Simulation summary

orthorhombic Sc-Hf-Al compound ScHfAl2 [Cmmm] | r2SCAN | ρλ along the worst axis 15.1 ×10⁻¹⁶ Ω m²
hexagonal yttrium nickel phosphide YNiP [P6_3/mmc] | r2SCAN | ρλ along the worst axis 19.3 ×10⁻¹⁶ Ω m²
tetragonal Sr-Sc-Pd compound SrScPd [P4/nmm] | r2SCAN | ρλ along the worst axis 43.5 ×10⁻¹⁶ Ω m²
tetragonal Ta-Pd-Cu compound Ta2Pd9Cu [P4/mmm] | r2SCAN | ρλ along the worst axis 58.0 ×10⁻¹⁶ Ω m²
tetragonal Sc-Rh-Pd compound Sc5Rh4Pd [P4/mmm] | r2SCAN | ρλ along the worst axis 24.7 ×10⁻¹⁶ Ω m²
hexagonal scandium tin hydride ScSnH [P-6m2] | r2SCAN | ρλ along the worst axis 65.7 ×10⁻¹⁶ Ω m²
LaHfNi2 [P4/mmm] | r2SCAN | ρλ along the worst axis 14.6 ×10⁻¹⁶ Ω m²
tetragonal IrCoY2B2N2 [P-4m2] | r2SCAN | ρλ along the worst axis 37.9 ×10⁻¹⁶ Ω m² | spin polarization of the current -1 %
Fe2GeP [P21/c] | r2SCAN | ρλ along the worst axis 44.9 ×10⁻¹⁶ Ω m²
Pd6AgZn5 [Immm] | r2SCAN | ρλ along the worst axis 17.7 ×10⁻¹⁶ Ω m²
monoclinic RhLa4PS2 [P2/m] | r2SCAN+rVV10 | ρλ along the worst axis 51.6 ×10⁻¹⁶ Ω m²
orthorhombic scandium hafnium iron telluride Sc3Hf3FeTe2 [Amm2] | r2SCAN | ρλ along the worst axis 47.7 ×10⁻¹⁶ Ω m² | spin polarization of the current 44 %
monoclinic calcium yttrium selenide CaY5Se6 [C2/m] | r2SCAN | ρλ along the worst axis 20.5 ×10⁻¹⁶ Ω m²
trigonal Ti3Te4Se2 [P3m1] | r2SCAN+rVV10 | ρλ along the worst axis 543 ×10⁻¹⁶ Ω m²
Rh2AgZn3 [P4/mmm] | r2SCAN | ρλ along the worst axis 21.8 ×10⁻¹⁶ Ω m²
orthorhombic magnesium rhodium boride MgRh3B [Imm2] | r2SCAN | ρλ along the worst axis 17.2 ×10⁻¹⁶ Ω m² | spin polarization of the current 1 %
rhombohedral Sr-Pt-Cu compound SrPtCu2 [R3m] | r2SCAN | ρλ along the worst axis 28.8 ×10⁻¹⁶ Ω m²
hexagonal zirconium nickel antimonide ZrNiSb [P-6m2] | r2SCAN | ρλ along the worst axis 15.3 ×10⁻¹⁶ Ω m²
AgSn3Te4 [I4/mmm] | r2SCAN+rVV10 | ρλ along the worst axis 23.6 ×10⁻¹⁶ Ω m²
monoclinic yttrium zirconium niobium nitride Y3Zr2NbN6 [C2/m] | r2SCAN | ρλ along the worst axis 15.7 ×10⁻¹⁶ Ω m²
tetragonal Ni-Ga-Sn compound Ni12Ga3Sn [P4/mmm] | r2SCAN | ρλ along the worst axis 21.6 ×10⁻¹⁶ Ω m² | spin polarization of the current 16 %
La3Mg4 [I4/mmm] | r2SCAN | ρλ along the worst axis 27.0 ×10⁻¹⁶ Ω m²
rhombohedral Y-Hf-Fe compound YHf3Fe8 [R3m] | r2SCAN | ρλ along the worst axis 19.7 ×10⁻¹⁶ Ω m² | spin polarization of the current 8 %
hexagonal titanium iron germanide Ti6FeGe2 [P-62m] | r2SCAN | ρλ along the worst axis 29.0 ×10⁻¹⁶ Ω m²